Simulation summary

Y3CSb [Cmcm], 121Sb Mössbauer spectrum by DFT (r2SCAN) => Sb Mössbauer isomer shift with respect to InSb 1.61 mm/s, Sb Mössbauer quadrupole coupling constant e²qQ 4.01 mm/s, EFG tensor eigenvalue Vzz for Sb -9.14 ×10²¹ V/m², EFG asymmetry parameter η at the Sb site 0.27